First-principles data

IrBa₃ [P6₃/mcm, #193] / r2SCAN+rVV10 / net spin moment: 0.1 μ_B/atom